{"formula": "BeMgTe2", "sg": "I-42d, No. 122", "xc": "r2SCAN+rVV10", "bulk modulus [GPa]": 48}
{"formula": "CdNi", "sg": "Fd-3m, No. 227", "xc": "r²SCAN", "mean Bader charge (Ni) [e]": -0.17, "mean Bader charge (Cd) [e]": 0.17}
{"formula": "Ba3Ga5", "sg": "P63/mmc", "xc": "r²SCAN", "states at the Fermi level per eV per atom of its element (Ba 5d)": 0.39, "states at the Fermi level per eV per atom of its element (Ga 4s)": 0.022, "states at the Fermi level per eV per atom of its element (Ga 4p)": 0.30}
{"formula": "Rb2H4TeO6", "sg": "C2/c, No. 15", "xc": "r2SCAN+rVV10 shifted to the HSE06 gap", "onset of direct absorption at 1 per μm [eV]": 5.15, "theoretical onset above band gap [eV]": 0.37, "onset of direct absorption at 10 per μm [eV]": 6.17, "direct absorption at 589 nm [per μm]": 0.00, "efficiency of an ideal solar cell 0.5 μm thick by direct absorption [%]": 0.0}
{"formula": "Ag(C6H6N4)(PF6)", "sg": "P-1, No. 2", "xc": "r2SCAN+rVV10", "bulk over shear modulus": 2.48, "longitudinal sound speed [km/s]": 4.00, "transverse sound speed [km/s]": 2.05, "mean sound speed [km/s]": 2.29, "Debye temperature [K]": 311, "minimum lattice thermal conductivity [W/(m K)]": 0.94}
{"formula": "CoIr2S4", "sg": "Fd-3m", "case": "(100) surface", "xc": "r2SCAN+rVV10", "remark": "may be polar", "surface energy [J/m2]": 1.31}
{"formula": "PtCOCl2", "sg": "P42/m", "xc": "HSE", "theoretical least direct gap [eV]": 2.82, "theoretical band gap with spin-orbit coupling [eV]": 2.81, "theoretical least direct gap with spin-orbit coupling [eV]": 2.81}
{"formula": "Bi2FeAlO6", "sg": "R3", "xc": "r2SCAN+U and HSE06", "largest shear thickness coupling k2 [%]": 54.1, "largest clamped film e31f [C/m²]": 6.75, "largest harvesting figure [GPa]": 49.6}
{"formula": "Al4IrSr", "sg": "Cmcm, No. 63", "xc": "r²SCAN", "colour CIELAB (L*)": 81, "colour CIELAB (a*)": 4, "colour CIELAB (b*)": 4, "colour CIELAB (C*)": 5}
{"formula": "Fe7Ru2Si9", "sg": "P-3m1", "case": "(0001) surface, no spin", "xc": "r²SCAN", "surface energy [J/m2]": 1.92}
{"formula": "CsLiSO4 (cesium lithium sulfate)", "sg": "Pnma, No. 62", "xc": "B3LYP", "theoretical band gap [eV]": 7.11}
{"formula": "amorphous Ta62Si38", "xc": "r²SCAN", "remark": "a learned potential made the glass", "Kubo-Greenwood resistivity at 300 K [μΩ cm]": 195}